According to r²SCAN+rVV10, Cd$_{2}$PAt in I-42d has an E$_{hull}$ of 3 meV per atom, a density of 5.93 g/cc and an E$_{form}$ (SOC) of -0.234 eV atom⁻¹.
According to DFT (r2SCAN), LiScSi$_{2}$O$_{6}$ in C2/c has an E$_{hull}$ of 0.0 meV per atom, an E$_{coh}$ per atom of 6.37 eV atom⁻¹ and a density of 3.07 g/cc.
According to r²SCAN+rVV10, Cs$_{2}$SiTeS$_{2}$ in C2/m has an E$_{hull}$ of 15 meV per atom, an E$_{coh}$ per atom of 3.68 eV atom⁻¹, a density of 3.58 g/cc and an E$_{form}$ (SOC) of -1.168 eV atom⁻¹.
According to r²SCAN+U, BaCu(SeO$_{4}$)$_{2}$ in P-1 has an E$_{hull}$ of 37 meV per atom and a density of 4.88 g/cc.
At the DFT (r2SCAN) level, MgZn$_{2}$N$_{2}$ in P-3m1 shows an E$_{hull}$ of 30 meV per atom, an E$_{coh}$ per atom of 3.17 eV atom⁻¹ and a density of 5.60 g/cc.
According to DFT (r2SCAN), CsLaP$_{4}$O$_{12}$ in P2$_{1}$ has an E$_{hull}$ of 0.0 meV per atom, an E$_{coh}$ per atom of 5.57 eV atom⁻¹ and a density of 3.28 g/cc.
At the r²SCAN+rVV10 level, C$_{18}$H$_{20}$O in P-1 shows an E$_{hull}$ of 147 meV per atom, an E$_{coh}$ per atom of 4.91 eV atom⁻¹ and a density of 1.25 g/cc.
At the r²SCAN+U level, PaPu$_{2}$F$_{11}$ in Ibam shows an E$_{hull}$ of 83 meV per atom and a density of 6.10 g/cc.
At the r²SCAN+U level, Ba2FeTiO6 in Fm-3m shows an E$_{hull}$ of 53 meV per atom and a density of 6.21 g/cc.
At the r²SCAN+rVV10 level, Na$_{2}$TlLaCl$_{6}$ in R3 shows an E$_{hull}$ of 71 meV per atom, an E$_{coh}$ per atom of 3.86 eV atom⁻¹, a density of 3.50 g/cc and an E$_{form}$ (SOC) of -2.171 eV atom⁻¹.
At the r²SCAN+rVV10 level, C24H12B2N4S4 in P-1 shows an E$_{hull}$ of 362 meV per atom, an E$_{coh}$ per atom of 5.47 eV atom⁻¹ and a density of 1.52 g/cc.
According to r²SCAN+rVV10, Tl2BaSn2S4 in C2/m has an E$_{hull}$ of 76 meV per atom, an E$_{coh}$ per atom of 3.77 eV atom⁻¹, a density of 5.75 g/cc and an E$_{form}$ (SOC) of -0.836 eV atom⁻¹.
According to r²SCAN+U, BaCu(SeO3)2 in P21/c has an E$_{hull}$ of 0.0 meV per atom and a density of 4.82 g/cc.
According to r²SCAN+rVV10, C$_{10}$H$_{6}$N$_{2}$O$_{4}$S in P-1 has an E$_{hull}$ of 351 meV per atom, an E$_{coh}$ per atom of 5.20 eV atom⁻¹ and a density of 1.75 g/cc.
According to r²SCAN+U, CuCoF$_{4}$ in Cmmm has an E$_{hull}$ of 19 meV per atom and a density of 4.83 g/cc.
At the r²SCAN+U level, K3CeBr6 in P21/c shows an E$_{hull}$ of 20 meV per atom and a density of 3.26 g/cc.
According to DFT (r2SCAN), potassium hexafluororhenate(IV) (K$_{2}$ReF$_{6}$) in P-3m1 has an E$_{hull}$ of 0.0 meV per atom, an E$_{coh}$ per atom of 4.39 eV atom⁻¹, a density of 4.69 g/cc and an E$_{form}$ (SOC) of -2.768 eV atom⁻¹.
At the DFT (r2SCAN) level, Na$_{2}$Cu(SeO$_{4}$)$_{2}$ in P-1 shows an E$_{hull}$ of 0.0 meV per atom, an E$_{coh}$ per atom of 3.74 eV atom⁻¹ and a density of 3.53 g/cc.
At the r²SCAN+U level, CaLaCoNbO$_{6}$ in Pc shows an E$_{hull}$ of 0.0 meV per atom and a density of 5.71 g/cc.
At the r²SCAN+U level, Sr2NbMoO6 in P21/c shows an E$_{hull}$ of 0.0 meV per atom and a density of 5.83 g/cc.
At the r²SCAN+rVV10 level, K2GeP2 in Ibam shows an E$_{hull}$ of 0.0 meV per atom, an E$_{coh}$ per atom of 3.09 eV atom⁻¹ and a density of 2.54 g/cc.
According to r²SCAN+rVV10, Ag$_{3}$(PF$_{6}$)F$_{2}$ in C222 has an E$_{hull}$ of 115 meV per atom, an E$_{coh}$ per atom of 3.61 eV atom⁻¹ and a density of 4.69 g/cc.
At the DFT (r2SCAN) level, Ca$_{4}$Cu$_{3}$Zn$_{2}$As$_{5}$ in P6$_{3}$/mmc shows an E$_{hull}$ of 0.0 meV per atom, an E$_{coh}$ per atom of 3.56 eV atom⁻¹ and a density of 5.04 g/cc.
According to r²SCAN+rVV10, GdNb$_{6}$Cl$_{18}$ in R-3 has an E$_{hull}$ of 7 meV per atom, an E$_{coh}$ per atom of 4.53 eV atom⁻¹ and a density of 3.57 g/cc.